intermetallic Sr₂Pd₂Pt in No. 71; r2SCAN meta-GGA; Pd 4d electron count per atom (filled states): 9.6; barycentre of the filled part of the Pd 4d band referenced to the Fermi energy: -2.75 eV; Pt 5d electron count per atom (filled states): 9.3; barycentre of the filled part of the Pt 5d band referenced to the Fermi energy: -2.62 eV